DFT results

Compound, Space group, Method, Spin splitting ΔEVB [meV], k-linear spin-splitting coefficient of the valence band [eV Å], CB spin splitting [meV], Linear spin-splitting coefficient of the conduction band [eV Å]
C18H16N4O, C2/c, r2SCAN + spin-orbit coupling, 0.00, 0.00, 0.00, 0.00
K4(H6TeO6)(P4O12)·2H2O, C2/c, r2SCAN + spin-orbit coupling, 0.00, 0.00, 0.00, 0.00